Within r2SCAN, Cl<sub>3</sub>RbSr (R-3, #148) is found to have a shear modulus of elasticity of 5 GPa and an elastic modulus of 15 GPa. Within r2SCAN, Ge<sub>5</sub>Ho<sub>2</sub>Ru<sub>3</sub> (Ibam, #72) is found to have a shear modulus of elasticity of 76.8 GPa, an elastic modulus of 197 GPa, a negative ratio of transverse to axial strain of 0.28, a mass per unit volume of 9.53 g/cm³, a bulk modulus under hydrostatic loading of 151 GPa and a universal anisotropy index A^U of 0.13. Within r2SCAN, Hf<sub>6</sub>In<sub>2</sub>N (P-3m1, #164) is found to have a shear modulus of elasticity of 59 GPa and an elastic modulus of 154 GPa. Within r²SCAN+rVV10, BaSe<sub>5</sub>Zn<sub>4</sub> (P-4m2, #115) is found to have a shear modulus of elasticity of 29 GPa and an elastic modulus of 75 GPa. La<sub>6</sub>MoO<sub>12</sub> (R-3, #148) was studied in r2SCAN, where its shear modulus of elasticity equals 53.6 GPa, its elastic modulus equals 141 GPa, its negative ratio of transverse to axial strain equals 0.32, its mass per unit volume equals 6.12 g/cm³, its bulk modulus under hydrostatic loading equals 130 GPa and its universal anisotropy index A^U equals 0.05. Within r2SCAN, NiP<sub>2</sub>Ti (Pnma, #62) is found to have a shear modulus of elasticity of 95.0 GPa, an elastic modulus of 237 GPa, a negative ratio of transverse to axial strain of 0.24, a mass per unit volume of 5.29 g/cm³, a bulk modulus under hydrostatic loading of 153 GPa and a universal anisotropy index A^U of 0.24. Within r2SCAN, HfMoV<sub>4</sub> (F-43m, #216) is found to have a shear modulus of elasticity of 25.3 GPa, an elastic modulus of 72.7 GPa, a negative ratio of transverse to axial strain of 0.44, a mass per unit volume of 8.79 g/cm³, a bulk modulus under hydrostatic loading of 187 GPa and a universal anisotropy index A^U of 0.06. FeGa<sub>5</sub>Hf (P4/mmm, #123) was studied in r2SCAN, where its shear modulus of elasticity equals 57.6 GPa, its elastic modulus equals 147 GPa, its negative ratio of transverse to axial strain equals 0.27, its mass per unit volume equals 8.66 g/cm³, its bulk modulus under hydrostatic loading equals 108 GPa and its universal anisotropy index A^U equals 0.20. Within r²SCAN+U, Cr<sub>2</sub>Gd<sub>4</sub>MgMnO<sub>12</sub> (P-1, #2) is found to have a shear modulus of elasticity of 100 GPa and an elastic modulus of 254 GPa. BaAgAu2Si (P4/mmm) was studied in r2SCAN, where its shear modulus of elasticity equals 11.7 GPa, its elastic modulus equals 33.2 GPa, its negative ratio of transverse to axial strain equals 0.42, its mass per unit volume equals 9.09 g/cm³, its bulk modulus under hydrostatic loading equals 65.8 GPa and its universal anisotropy index A^U equals 13. BiFeIrO<sub>6</sub> (P-31c, #163) was studied in r²SCAN+U, where its shear modulus of elasticity equals 78.3 GPa, its elastic modulus equals 203 GPa, its negative ratio of transverse to axial strain equals 0.30, its mass per unit volume equals 8.78 g/cm³, its bulk modulus under hydrostatic loading equals 157 GPa and its universal anisotropy index A^U equals 0.65. Within r²SCAN+rVV10, ordered Mg<sub>0.5</sub>Hg<sub>0.5</sub>Se (I-42d, #122) is found to have a shear modulus of elasticity of 14.7 GPa, an elastic modulus of 40.2 GPa, a negative ratio of transverse to axial strain of 0.37, a mass per unit volume of 5.79 g/cm³, a bulk modulus under hydrostatic loading of 51.5 GPa and a universal anisotropy index A^U of 1.3.